Simulation summary

| Formula | Symmetry | Method | Result | lab value |
|---|---|---|---|---|
| Na₃CeAc₂S₆ | C2/m | r2SCAN+rVV10 | energy above hull 8 meV/atom; cohesive energy 4.91 eV/atom; density 4.53 g/cm³; formation energy with spin-orbit coupling -2.090 eV/atom | - |
| magnesium dititanate | Cmc2₁ | r²SCAN | energy above hull 23 meV/atom; cohesive energy 6.41 eV/atom; density 3.66 g/cm³ | MgTi2O5 (Cmcm): density = 3.58 g/cm³ |
| Cs₅Sb₂Br₂ | Cmce | r2SCAN+rVV10 | energy above hull 29 meV/atom; cohesive energy 2.62 eV/atom; density 4.21 g/cm³; formation energy with spin-orbit coupling -1.237 eV/atom | - |
| Tl₃Mn₂PaTe₆ | C2/m | r2SCAN+rVV10 | energy above hull 0.0 meV/atom; cohesive energy 3.60 eV/atom; density 7.57 g/cm³; formation energy with spin-orbit coupling -0.588 eV/atom | - |